DFT (r2SCAN) run on LaLiOTe [P4/nmm, tetragonal] finished: mean electron effective mass = 1.20 m_e